DFT results

Crystal	Space group	System	Method	Result
HfMnAs2	P-3m1, trigonal	-	r²SCAN	E_hull 31 meV per atom; crystal binding energy relative to isolated atoms 4.64 eV atom⁻¹; DOS at E_F 0.27 per eV per atom; unrenormalized Sommerfeld coefficient γ_0 2.56 mJ/(mol K²); theoretical density 8.38 g/cm³; ΔE_f with SOC -0.801 eV atom⁻¹
HfRhAl5	P4/mmm	-	r²SCAN	E_hull 13 meV per atom; crystal binding energy relative to isolated atoms 4.88 eV atom⁻¹; DOS at E_F 0.29 per eV per atom; unrenormalized Sommerfeld coefficient γ_0 4.83 mJ/(mol K²); theoretical density 5.93 g/cm³; ΔE_f with SOC -0.623 eV atom⁻¹
ScIr2Al	Fm-3m, cubic	-	r²SCAN	E_hull 0.0 meV per atom; crystal binding energy relative to isolated atoms 6.56 eV atom⁻¹; DOS at E_F 0.06 per eV per atom; unrenormalized Sommerfeld coefficient γ_0 0.52 mJ/(mol K²); theoretical density 12.72 g/cm³; ΔE_f with SOC -1.070 eV atom⁻¹
La8CoRh5	I-4, tetragonal	-	r²SCAN	E_hull 48 meV per atom; crystal binding energy relative to isolated atoms 5.11 eV atom⁻¹; DOS at E_F 0.73 per eV per atom; unrenormalized Sommerfeld coefficient γ_0 23.9 mJ/(mol K²); theoretical density 7.80 g/cm³
La2TiCuAs2O2	P-4m2, tetragonal	-	r²SCAN	E_hull 21 meV per atom; crystal binding energy relative to isolated atoms 5.67 eV atom⁻¹; DOS at E_F 0.22 per eV per atom; unrenormalized Sommerfeld coefficient γ_0 4.24 mJ/(mol K²); theoretical density 6.26 g/cm³
ordered MoSn1.5Ge0.5	Fmm2, orthorhombic	-	PBEsol+DMFT	coefficient of the T-linear term in the electronic heat capacity 3.483 mJ/(mol K²)
NbVMn4	F-43m, cubic	double counting: fixed, bands: r2scan, kelvin: 600	r2SCAN+DMFT at 600 K with a fixed double counting	magnetic-ion contribution to the states at the poorer edge of the DMFT gap (0 if there is no gap or a wide band sets it) 0.00 %; electronic heat capacity coefficient by DMFT 28.8 mJ/(mol K²)
GeSi3O8	Pmmm	-	GGA-PBEsol	frequency of the lowest Γ-point optical mode (negative values denote imaginary frequencies) 192.4 cm⁻¹; mean linear thermal expansivity at 300 K 4.479 ppm/°C; heat-capacity-weighted average of the mode Grüneisen parameters at 300 K 1.209; C_P(T = 300 K) 180.7 J/(mol K); entropy S at T = 298.15 K 119.05 J/(mol K)
Cs2Cu3InF12	C2/m, monoclinic	-	r²SCAN	E_hull 0.0 meV per atom; crystal binding energy relative to isolated atoms 3.80 eV atom⁻¹; DOS at E_F 0.08 per eV per atom; unrenormalized Sommerfeld coefficient γ_0 3.6 mJ/(mol K²); theoretical density 4.67 g/cm³
Yb2PdWO6	C2/m	-	r2SCAN+U	E_hull 244 meV per atom; DOS at E_F 0.98 per eV per atom; unrenormalized Sommerfeld coefficient γ_0 23.1 mJ/(mol K²); theoretical density 9.35 g/cm³; DOS at the Fermi level (SOC included) 0.99 per eV per atom
Co3Zn5	Fmmm, orthorhombic	-	r²SCAN	E_hull 69 meV per atom; crystal binding energy relative to isolated atoms 2.69 eV atom⁻¹; DOS at E_F 0.43 per eV per atom; unrenormalized Sommerfeld coefficient γ_0 8.08 mJ/(mol K²); theoretical density 8.48 g/cm³
Mg3NiAg2In3	P-62m, hexagonal	-	r²SCAN	E_hull 3 meV per atom; crystal binding energy relative to isolated atoms 2.71 eV atom⁻¹; DOS at E_F 0.35 per eV per atom; unrenormalized Sommerfeld coefficient γ_0 7.47 mJ/(mol K²); theoretical density 6.70 g/cm³
Mg2SeTe	P3m1	-	GGA-PBEsol	frequency of the lowest Γ-point optical mode (negative values denote imaginary frequencies) 45.36 cm⁻¹; mean linear thermal expansivity at 300 K 4.212 ppm/°C; α_⊥c(300 K) 6.403 ppm/°C; c-axis coefficient of thermal expansion (CTE) at 300 K -0.170 ppm/°C; heat-capacity-weighted average of the mode Grüneisen parameters at 300 K 0.395; C_P(T = 300 K) 93.28 J/(mol K)
Mo3GaC2	P63/mmc, hexagonal	-	PBEsol+DMFT	coefficient of the T-linear term in the electronic heat capacity 10.626 mJ/(mol K²)
Pd5Zn	R32	-	r²SCAN	E_hull 36 meV per atom; crystal binding energy relative to isolated atoms 3.87 eV atom⁻¹; DOS at E_F 1.35 per eV per atom; unrenormalized Sommerfeld coefficient γ_0 19.14 mJ/(mol K²); theoretical density 11.24 g/cm³
La2Ni3ZnSb4	P-4m2	-1% uniaxial strain along [110]	PBEsol+DMFT	coefficient of the T-linear term in the electronic heat capacity 10.70 mJ/(mol K²)